Simulation summary

K3Bi3Ti4V2O18 in P2 was studied in DFT (r2SCAN), where its unit cell volume (Z = 1) equals 393.3 Å³.
Sc4Rh8Zn2InGe in C2/m, No. 12 was studied in DFT (r2SCAN), where its unit cell volume equals 485.0 Å³, its number of formula units Z equals 2 and its volume per atom equals 15.16 Å³.
Within SCAN+rVV10, cobalt digermanide in Fm-3m, No. 225 is found to have a volume of the unit cell (Z = 4) of 171.6 Å³ and a volume per atom of 14.30 Å³.
Within DFT (r2SCAN), NbSi in Cmcm, No. 63 is found to have a unit cell volume of 122.7 Å³ and a number of atoms in the cell of 8.
Within DFT (r2SCAN), strontium hexaboride in Pm-3m, No. 221 is found to have a volume of the conventional unit cell (Z = 1) of 73.59 Å³.
K2SnBi in Pbcm was studied in DFT (r2SCAN), where its cell volume V (Z = 4) equals 597.6 Å³.
Within DFT (r2SCAN), Cs2LiYF6 in Fm-3m, No. 225 is found to have a cell volume of 681.6 Å³ and a number of atoms in the cell of 40.
Ga4Al2N5Sb in Pm, No. 6 was studied in PET-MAD-S 1.6 (machine-learned potential), where its conventional cell volume (12 atoms) equals 159.1 Å³.